DFT-r2SCAN run on Hf₂MnFe (Fm3̄m) finished: Hf 5d electron count per atom (filled states) = 3.2, hafnium 5d band centre (filled states only, Fermi level at zero) = -2.15 eV, Mn 3d electron count per atom (filled states) = 5.6, manganese 3d band centre (filled states only, Fermi level at zero) = -2.78 eV, Fe 3d electron count per atom (filled states) = 6.8, iron 3d band centre (filled states only, Fermi level at zero) = -2.01 eV
DFT-r2SCAN run on LuScO₃ (P6₃cm) finished: O 2p electron count per atom (filled states) = 5.0, centre of gravity of the occupied O 2p states with respect to the top of the valence band = -2.20 eV